DFT results

| Compound | Space group | Case | Method | Remark | E(−/0) - E_VBM [eV] | E_CBM - E(−/0) [eV] | E(2−/−) - E_VBM [eV] | E_CBM - E(2−/−) [eV] | E(3−/2−) - E_VBM [eV] | E_CBM - E(3−/2−) [eV] |
|---|---|---|---|---|---|---|---|---|---|---|
| Y3GaS6 | Cmc21 | Ga_S, site 4a at 0 0.46 0.77 | r²SCAN with HSE06 band edges | further charges may be stable | 2.18 | 0.91 | 2.73 | 0.36 | 3.09 | 0.00 |